DFT results

| crystal | theory | remark | result |
|---|---|---|---|
| WS2, doped with 10^15.7 cm⁻³ Sb, grown at 775 °C with anion share 0.6 | VASP (PBEsol with hybrid band edges) | - | log₁₀(p/cm⁻³) 14.42; dopant chemical potential relative to saturation 0.474 eV |
| GaP grown at 500 °C (anion share 0.5) with Mg at a doping level of 10^18.7 cm⁻³ | Our DFT code (r²SCAN) | - | log₁₀(p/cm⁻³) 18.69; acceptor depth 0.0392 eV; dopant chemical potential relative to saturation 0.459 eV |
| MgTe, doped with 10^19.9 cm⁻³ As, grown at 1000 °C with anion share 0.3 | VASP (PBEsol) | - | log₁₀(p/cm⁻³) 18.41; solid solubility as log10(atoms/cm³) 18.63; dopant chemical potential relative to saturation 0.548 eV |
| InSe grown at 650 °C (anion share 1) with Cd at a doping level of 10^17.45 cm⁻³ | Our DFT code (r²SCAN) | - | log₁₀(p/cm⁻³) 17.33; solid solubility as log10(atoms/cm³) 17.59; dopant chemical potential relative to saturation -0.0287 eV |
| InP, doped with 10^16.95 cm⁻³ Mg, grown at 850 °C with anion share 0.7 | VASP (PBEsol with hybrid band edges) | - | log₁₀(p/cm⁻³) 16.93; log10 of the compensating charge concentration in cm⁻³ 15.07; dopant chemical potential relative to saturation -0.506 eV |
| WS$_{2}$-based alloy (WSe$_{2}$ fraction: 34%, dopant: Nb, doping level: 10^20.55/cm³, growth temp.: 1100 °C, anion share: 0.72) | VASP (PBEsol with hybrid band edges) | - | log₁₀(p/cm⁻³) 20.55; solid solubility as log10(atoms/cm³) 20.60; dopant chemical potential relative to saturation -0.0365 eV |
| GaAs grown in a hydrogen ambient (10^−1 bar, 550 °C, anion share 0.55) with Be at a doping level of 10^18.2 cm⁻³ and given a post-growth anneal at 400 °C | VASP (PBEsol) | - | log₁₀(p/cm⁻³) 18.20; acceptor depth 0.0202 eV; dopant chemical potential relative to saturation -0.775 eV |
| SnS, doped with 10^20.02 cm⁻³ Na, grown at 600 °C with anion share 0.9 | Our DFT code (r²SCAN) | - | log₁₀(p/cm⁻³) 20.28; acceptor depth 0.00141 eV; dopant chemical potential relative to saturation -0.234 eV |
| GaSe grown at 650 °C (anion share 1) with Mg at a doping level of 10^17 cm⁻³ | VASP (PBEsol) | - | log₁₀(p/cm⁻³) 16.94; log10 of the compensating charge concentration in cm⁻³ 15.24 |
| diamond (C) containing 10^19 B atoms/cm³ after growth at 1700 °C | VASP (PBEsol with hybrid band edges) | - | log₁₀(p/cm⁻³) 16.64; acceptor depth 0.382 eV; dopant chemical potential relative to saturation -0.515 eV |
| GaSb grown at 500 °C (anion share 0.6) with Be at a doping level of 10^19 cm⁻³ | Our DFT code (r²SCAN) | - | log₁₀(p/cm⁻³) 19.00; acceptor depth 0.00997 eV; dopant chemical potential relative to saturation -0.476 eV |
| crystal of SnO grown under hydrogen at 10^0 bar, anion share 1 and a temperature of 700 °C, with lithium doping of 10^19.6 per cm³ | Our DFT code (r²SCAN) | hydrogen from H2 or its compound with the anion, whichever gives it the lower chemical potential | log₁₀(p/cm⁻³) 19.62; log10 of the compensating charge concentration in cm⁻³ 12.24; dopant chemical potential relative to saturation -0.204 eV |